First-principles data

Pd3NiSe6 (space group R3), S substituting for Se (site 1 of 2), 1 in 24 / optB88-vdW (remark: doubtful) / electronic density of states near the Fermi level (within about 0.4 eV): 0.519 states/eV per atom
Cu4Al7TiS16 (space group R-3m) / r2SCAN / ρ_calc: 3.41 g/cm^3 / cohesive energy of the solid: 4.33 eV atom⁻¹ / DOS(EF): 0.483 per eV per atom
CoRu3 (space group P-6m2) / PBEsol+DMFT at 600 K with a fixed double counting / magnetic-ion contribution to the states at the poorer edge of the DMFT gap (0 if there is no gap or a wide band sets it): 0.00 % / mean long-time local moment on cobalt in dynamical mean-field theory: 0.59 μB
Cs2NaTiBr6, (110)-oriented slab, about 8 Å thick / r2SCAN / net magnetic moment μ: 0.10 Bohr magnetons per atom
CaPt3O6 (space group Cmmm) / r2SCAN shifted to the HSE06 gap / calculated absorption threshold measured from the band-gap energy: 0.28 eV / direct optical absorption onset E_onset at 10 μm⁻¹: 1.62 eV / 589 nm absorption coefficient due to k-conserving transitions: 4.7 per μm / ideal solar cell efficiency for a 0.5 μm thick absorber with direct absorption only: 25.5 %
C5H4NI (space group Fdd2) / r2SCAN+rVV10 / N-site Vzz: -8.79 ×10²¹ V/m² / N quadrupolar asymmetry parameter ηQ: 0.27 / N NQCC (absolute value): 4.34 MHz / highest nuclear quadrupole resonance frequency of nitrogen: 3.55 MHz / I-site Vzz: 113 ×10²¹ V/m² / I quadrupolar asymmetry parameter ηQ: 0.10
stannous fluoride (space group P-3m1) / r2SCAN+rVV10 / formation energy: -2.33 eV atom⁻¹ [experiment: SnF2 (C2/c): formation enthalpy -648.5 kJ/mol (298.15 K)]
AgAuCl2 (space group C2/m) / r2SCAN + SOC / r2SCAN+SOC band gap: 2.38 eV